Te(10-10) on a Hf2N2S(01-11) substrate by r2SCAN+rVV10 with HSE06 band edges → valence offset (film less substrate) 0.561 eV, conduction offset (film less substrate) -0.777 eV
NiSi3P4(101) on a MnTe(10-12) substrate by r2SCAN+rVV10 with HSE06 band edges → valence offset (film less substrate) -0.28 eV, conduction offset (film less substrate) -0.43 eV
rhombohedral Ga2O3(0001) on a RbNdSe2(0001) substrate by r2SCAN+rVV10 with HSE06 band edges (remark: 4f levels left out) → valence offset (film less substrate) -4.39 eV, conduction offset (film less substrate) -2.27 eV
SrGeO3(11-1) on a BiOF(001) substrate by r2SCAN+rVV10 with HSE06 band edges → valence offset (film less substrate) -0.604 eV, conduction offset (film less substrate) 0.462 eV
Fm-3m BaO(100) on P-3m1 SrMg2As2(0001) by r2SCAN+rVV10 with HSE06 band edges → valence offset (film less substrate) -2.07 eV, conduction offset (film less substrate) -0.70 eV
PbS(110) on a LaScO3(001) substrate by r2SCAN+rVV10 with HSE06 band edges → valence offset (film less substrate) 2.14 eV, conduction offset (film less substrate) -3.26 eV
CuPN2(101) on a RbTbSe2(10-14) substrate by r2SCAN+rVV10 with HSE06 band edges (remark: 4f levels left out) → valence offset (film less substrate) -0.31 eV, conduction offset (film less substrate) 0.44 eV
orthorhombic BaTiO3(100) on a DyNiSb(100) substrate by r2SCAN+rVV10 with HSE06 band edges (remark: 4f levels left out) → valence offset (film less substrate) -3.44 eV, conduction offset (film less substrate) -0.357 eV
InAs(110) on a tetragonal GeO2(110) substrate by r2SCAN+rVV10 with HSE06 band edges → valence offset (film less substrate) 2.69 eV, conduction offset (film less substrate) -0.764 eV
AlAs(110) on a CuInS2(110) substrate by r2SCAN+rVV10 with dielectric-dependent hybrid r2SCAN band edges → valence offset (film less substrate) -0.01 eV
SiO2(110) (I-42d) on a ScNbO4(010) substrate by r2SCAN+rVV10 with HSE06 band edges → valence offset (film less substrate) -0.56 eV, conduction offset (film less substrate) 2.13 eV
Ca2AsI(0001) on a Si(111) substrate by r2SCAN+rVV10 with HSE06 band edges → valence offset (film less substrate) -0.281 eV, conduction offset (film less substrate) 0.707 eV
CuSbS2(001) on a Ba2TiO4(001) substrate by r2SCAN+rVV10 with HSE06 band edges → valence offset (film less substrate) 0.943 eV, conduction offset (film less substrate) -3.18 eV
SrHCl(001) on a tetragonal BaTiO3(100) substrate by r2SCAN+rVV10 with HSE06 band edges → valence offset (film less substrate) -0.0901 eV, conduction offset (film less substrate) 1.67 eV
tetragonal BaTiO3(100) on a ZnAl2O4(100) substrate by r2SCAN+rVV10 with HSE06 band edges → valence offset (film less substrate) 2.11 eV, conduction offset (film less substrate) -0.644 eV
ferroelectric orthorhombic HfO2(210) on an InF3(01-12) substrate by r2SCAN+rVV10 with HSE06 band edges → valence offset (film less substrate) 2.92 eV, conduction offset (film less substrate) 2.52 eV
Er2O2Se(0001) on a PbSe(111) substrate by r2SCAN+rVV10 with HSE06 band edges (remark: 4f levels left out) → valence offset (film less substrate) -0.756 eV, conduction offset (film less substrate) 1.91 eV
F-43m InP(110) on P-4m2 InGaAs2(112) [zincblende (110)], fit 2 by HSE06 hybrid DFT (remark: not checked against measurements) → valence offset (film less substrate) -0.45 eV, conduction offset (film less substrate) 0.35 eV
PrOI(001) on a LaSeF(10-10) substrate by r2SCAN+rVV10 with HSE06 band edges (remark: 4f levels left out) → valence offset (film less substrate) -0.82 eV, conduction offset (film less substrate) 1.06 eV
NaF(100) on a Ba2ZnN2(001) substrate by r2SCAN+rVV10 with HSE06 band edges → valence offset (film less substrate) -6.43 eV, conduction offset (film less substrate) 1.23 eV
Pmn21 AgCd2GaS4(010) on R-3m RbErS2(0001) by r2SCAN+rVV10 with HSE06 band edges (remark: 4f levels left out) → valence offset (film less substrate) -1.90 eV, conduction offset (film less substrate) -2.83 eV
GaAs(110) on a cubic HfO2(110) substrate by r2SCAN+rVV10 with HSE06 band edges → valence offset (film less substrate) 3.17 eV, conduction offset (film less substrate) -0.960 eV; vs experiment: the interface of GaAs with HfO2: valence band offset 2.59 eV (GaAs's edge is the higher, film, HR-XPS core-level); the interface of HfO2 with GaAs: conduction band offset 1.9 eV (in size)
MgI2(0001) on a hexagonal BN(0001) substrate by r2SCAN+rVV10 with HSE06 band edges → valence offset (film less substrate) -0.0583 eV, conduction offset (film less substrate) -1.44 eV
Bi2Te2S(0001) on a hexagonal BN(0001) substrate by r2SCAN+rVV10 with HSE06 band edges → valence offset (film less substrate) 1.44 eV, conduction offset (film less substrate) -3.84 eV
F-43m CdS(110) on F-43m InAs(110) by r2SCAN+rVV10 with HSE06 band edges → valence offset (film less substrate) -1.31 eV, conduction offset (film less substrate) 0.51 eV
Bi2O2Se(112) on a ScAl3N4(010) [wurtzite (11-20)] substrate by r2SCAN+rVV10 with HSE06 band edges → valence offset (film less substrate) 0.81 eV
PbCl2(001) on a BaAl2O4(0001) substrate by r2SCAN+rVV10 with HSE06 band edges → valence offset (film less substrate) -0.01 eV
RuAl2(101) on an AlGaN2(100) [wurtzite (11-20)] substrate by r2SCAN+rVV10 with HSE06 band edges → valence offset (film less substrate) 2.35 eV, conduction offset (film less substrate) -1.44 eV
Ba3P14(011) on a WSe2(0001) substrate by r2SCAN+rVV10 with HSE06 band edges → valence offset (film less substrate) -0.431 eV, conduction offset (film less substrate) 0.589 eV
Zr3N4(100) on an Ag3AsS4(110) substrate by r2SCAN+rVV10 with HSE06 band edges → valence offset (film less substrate) -0.35 eV, conduction offset (film less substrate) 0.02 eV
SnO2(110) on an In2Ge2O7(010) substrate by r2SCAN+rVV10 with HSE06 band edges → valence offset (film less substrate) -0.196 eV, conduction offset (film less substrate) -1.22 eV
RbDyS2(0001) on a rhombohedral Al2O3(0001) substrate by r2SCAN+rVV10 with HSE06 band edges (remark: 4f levels left out) → valence offset (film less substrate) 2.58 eV, conduction offset (film less substrate) -2.48 eV